Computed values

| Crystal | Symmetry | Case | Method | Remark | Result |
|---|---|---|---|---|---|
| NbHf2Se2Te4 | P3m1 | +1.5% biaxial strain in the (0001) plane | PBEsol+DMFT | - | electronic heat capacity coefficient γ 11.880 mJ/(mol K²) |
| IrCoY4 | C2/c | - | DFT (r2SCAN) | - | energy above hull 63 meV/atom; cohesive energy 5.10 eV/atom; states at Fermi level 0.55 per eV per atom; unenhanced Sommerfeld coefficient 7.80 mJ/(mol K²); density 6.75 g/cm³; formation energy with spin-orbit coupling -0.369 eV/atom |
| BaNiPu2S4 | Cmcm | - | DFT (r2SCAN) | - | energy above hull 36 meV/atom; cohesive energy 5.08 eV/atom; states at Fermi level 0.11 per eV per atom; unenhanced Sommerfeld coefficient 2.16 mJ/(mol K²); density 7.28 g/cm³; formation energy with spin-orbit coupling -1.928 eV/atom |
| VSeS | P-3m1 | 2 + 2 superlattice | PBEsol+DMFT | - | electronic heat capacity coefficient γ 9.240 mJ/(mol K²) |
| Pd2Al3 (Al → Sb substitution at 1 of 12 Al sites) | - | - | DFT (r2SCAN) | it fails the test of stability | volume change on forming from the elements 0.04 %; heat of formation -0.7460 eV/atom; energy above competing phases 0.0594 eV/atom |
| Sc2Zn5In | Amm2 | - | DFT (r2SCAN) | - | energy above hull 61 meV/atom; cohesive energy 2.54 eV/atom; states at Fermi level 0.43 per eV per atom; unenhanced Sommerfeld coefficient 8.00 mJ/(mol K²); density 6.41 g/cm³ |
| NiCu3AgCa | Cm | - | PBEsol+DMFT | - | electronic heat capacity coefficient γ 4.896 mJ/(mol K²) |
| Ir3Cr | Pm-3m | -0.75% biaxial strain in the (110) plane | PBEsol+DMFT | - | electronic heat capacity coefficient γ 16.824 mJ/(mol K²) |